First-principles data

Task: estimate the r2SCAN result for LiAgGa2S4 (space group I-4).
Answer: cell volume (Z = 2) 332.4 Å³

Q: What does MS0 give for tetragonal CdZn2S2Se (space group No. 119)?
A: The volume of the unit cell (12 atoms) is 271.7 Å³.

Task: estimate the r2SCAN result for rhombohedral PrTiN2 (space group No. 166).
Answer: cell volume (hexagonal axes, 12 atoms) 154.3 Å³ and volume per atom 12.86 Å³

Q: What does r2SCAN give for Ti2NbSn (space group Fm-3m)?
A: The cell volume (Z = 4) is 285.0 Å³.

Q: What does TPSS give for monoclinic Ag2PbSnS2Se2 (space group No. 5)?
A: The unit cell volume is 415.1 Å³, the number of formula units Z is 2 and the volume per atom is 25.94 Å³.

Task: estimate the r2SCAN result for BaSc2Se4 (space group Fd-3m).
Answer: volume of the conventional unit cell 1710 Å³, number of formula units Z 8 and volume per atom 30.54 Å³

Task: estimate the r2SCAN result for Al2Si2O7 (space group P-1).
Answer: conventional cell volume (Z = 1) 114.6 Å³ and volume per atom 10.42 Å³

Task: estimate the r2SCAN result for bct indium.
Answer: unit cell volume 52.60 Å³ and number of atoms in the cell 2

Task: estimate the LAK result for cubic triiron silicide (space group No. 221) (remark: doubtful).
Answer: unit cell volume 49.07 Å³ and number of atoms in the cell 4

Q: What does r2SCAN+rVV10 give for rhombohedral Na2Ta4O11 (space group No. 167)?
A: The cell volume (hexagonal axes, 102 atoms) is 1216 Å³ and the volume per atom is 11.92 Å³.

Q: What does r2SCAN+rVV10 give for monoclinic Rb3Ac2USe6 (space group No. 12)?
A: The unit cell volume is 834.2 Å³, the number of atoms in the cell is 24 and the volume per atom is 34.76 Å³.

Task: estimate the r2SCAN result for rhombohedral Ba2Pd6GaAs (space group No. 166).
Answer: conventional cell volume (hexagonal axes) 657.6 Å³, number of formula units Z 3 and volume per atom 21.92 Å³

Task: estimate the revTPSS result for orthorhombic indium(III) antimonide (space group No. 71).
Answer: unit-cell volume 106.4 Å³ and number of atoms in the cell 4

Task: estimate the r2SCAN result for hexagonal La6FeIn2 (space group No. 189).
Answer: conventional cell volume (9 atoms) 287.8 Å³

Q: What does PBE give for Cu2B2SeS3 (space group Pmn21)?
A: The unit cell volume (16 atoms) is 240.0 Å³ and the volume per atom is 15.00 Å³.

Task: estimate the r2SCAN result for tetragonal Ta2WBe2 (space group No. 127).
Answer: volume of the unit cell 134.3 Å³ and number of formula units Z 2

Task: estimate the r2SCAN result for Co3NiB4 (space group Pm).
Answer: volume of the unit cell (8 atoms) 61.20 Å³

Task: estimate the MS0 result for orthorhombic GaIn2BP4 (space group No. 38).
Answer: volume of the conventional unit cell (Z = 2) 327.6 Å³

Task: estimate the PBE result for orthorhombic Cu4CoNiSn2 (space group No. 38).
Answer: cell volume (16 atoms) 221.8 Å³

Task: estimate the PBE result for CsInOS (space group Pmm2).
Answer: cell volume V 111.4 Å³ and number of formula units Z 1

Q: What does r2SCAN+U give for monoclinic vanadium(V) oxide (space group No. 12)?
A: The cell volume V is 178.9 Å³ and the number of formula units Z is 2.

Task: estimate the r2SCAN result for orthorhombic Ti3Rh2Cu (space group No. 65).
Answer: volume of the conventional unit cell (Z = 2) 174.8 Å³

Task: estimate the r2SCAN result for cubic Mg4P6ON12 (space group No. 217).
Answer: unit cell volume (Z = 2) 528.1 Å³

Q: What does r2SCAN give for cubic MgNiIrSn (space group No. 216)?
A: The unit-cell volume (16 atoms) is 243.0 Å³.

Task: estimate the r2SCAN result for orthorhombic CoGa2 (space group No. 70).
Answer: conventional cell volume (48 atoms) 673.4 Å³

Q: What does PET-MAD-S 1.6 (machine-learned potential) give for orthorhombic LAO (space group No. 74)?
A: The conventional cell volume is 216.0 Å³ and the number of atoms in the cell is 20.

Q: What does rev-vdW-DF2 give for Ba2Pt (space group R-3m)?
A: The unit-cell volume (hexagonal axes) is 390.7 Å³ and the number of formula units Z is 3.

Q: What does r2SCAN give for BaNi3Sn2 (space group P63/mmc)?
A: The unit cell volume (Z = 2) is 249.4 Å³.

Q: What does LDA give for monoclinic PbSn5Se6 (space group No. 12)?
A: The unit cell volume is 624.7 Å³, the number of atoms in the cell is 24 and the volume per atom is 26.03 Å³.

Q: What does PBEsol give for Zn2Si (space group R-3m)?
A: The cell volume V (hexagonal axes, Z = 6) is 284.2 Å³ and the volume per atom is 15.79 Å³.

Q: What does PBEsol give for monoclinic Cs4TlF5 (space group No. 12)?
A: The unit-cell volume is 485.6 Å³ and the number of atoms in the cell is 20.

Q: What does MACE-MPA-0 (machine-learned potential) give for rhombohedral LaAuO2 (space group No. 166)?
A: The volume of the unit cell (hexagonal axes, 12 atoms) is 235.3 Å³.